First-principles data

Compound, Symmetry, System, Method, Remark, Result
orthorhombic Y2W3O12, Pbcn, interstitial Y, r²SCAN with HSE06 band edges, further charges may be stable, transition level ε(3+/2+) measured from the VBM 3.47 eV; transition level ε(3+/2+) measured down from the CBM 2.69 eV
NiInPuO6, P-31c, -, HSE06 hybrid DFT, -, calculated band gap 2.49 eV
Ag3TaTe2Se2, "Cmm2, orthorhombic", holes, HSE06 + spin-orbit coupling, -, "Seebeck coefficient (1e+18 cm⁻³ doping, 300 K) 406 μV K⁻¹; Seebeck coefficient (1e+19 cm⁻³ doping, 300 K) 215 μV K⁻¹; Seebeck coefficient (1e+20 cm⁻³ doping, 300 K) 74 μV K⁻¹; Seebeck coefficient (1e+21 cm⁻³ doping, 300 K) 44 μV K⁻¹"
Sc2GeO5, "C2/c, monoclinic", -, HSE06 hybrid DFT, -, formation enthalpy -3.02 eV atom⁻¹
Pt2AuAg8, C2/m, "(001) surface, 12.2 Å film", DFT (PBEsol), -, surface formation energy 1.62 J/m²
LaCr6S8, "R-3, rhombohedral", -, DFT (PBEsol), -, "near-Fermi-level density of states (DOS, window half-width ≈ 0.4 eV) 0.526 states/eV per atom"
Al5S8, "F-43m, cubic", -, r2SCAN meta-GGA, -, magnetization 0.048 T; spin polarization P at the Fermi energy -77 %
orthorhombic InSbS3(001) on a cubic lanthanum oxide (110) substrate, -, -, r²SCAN+rVV10, -, interfacial work of separation 0.53 J/m²; shortest distance across the interface 1.99 angstrom; dipole-induced potential shift at the interface 1.87 eV
Cd4OS3, Pmn21, O vacancy, r²SCAN with HSE06 band edges, further charges may be stable, transition level ε(2+/0) measured from the VBM 0.88 eV; transition level ε(2+/0) measured down from the CBM 0.89 eV
Ba2Ni7F18, "P-1, triclinic", -, r²SCAN+U, -, maximum phonon frequency 546 1/cm; highest zone-centre LO frequency 546 1/cm; mean vibrational frequency 270 1/cm; Debye temperature from the mean lattice vibrational frequency 517 K; width of the largest phonon bandgap 0 1/cm; E_ZPE 50.1 meV per atom
delta-NbNi3, -, -, "PBEsol+DMFT at 600 K with a fixed double counting, paramagnetic", -, paramagnetic DMFT band gap 0.0 eV; m*/m_band (DMFT) 1.30; DMFT Sommerfeld coefficient Cel/T per formula unit 7.6 mJ/(mol K²); largest unscreened (instantaneous) local moment along one axis within DMFT 1.74 μ_B; largest persistent on-site moment along one axis in the paramagnetic DMFT solution 0.10 μ_B
amorphous Te36S25Se25Ge14, -, -, r²SCAN+rVV10, a learned potential made the glass; its conductivities tend to be high, minimum thermal conductivity at 300 K (Cahill-Pohl model) 0.26 W m-1 K-1; Cahill-Pohl minimum thermal conductivity at high temperature 0.26 W m-1 K-1; vL 2.25 km/s; shear wave velocity 1.23 km/s